Simulation summary

Task: estimate the r2SCAN+rVV10 with HSE06 band edges result for orthorhombic perovskite potassium niobate (010)/tetragonal CdZnTe₂ (100) [zincblende (110)].
Answer: valence band lineup (film measured from the substrate) -2.83 eV and conduction band lineup (film measured from the substrate) -1.06 eV

Task: estimate the HSE06 result for Li3Ti3VO8 (C2/m).
Answer: largest sphere-integrated V moment magnitude 2.04 μ_B and largest sphere-integrated Ti moment magnitude 0.55 μ_B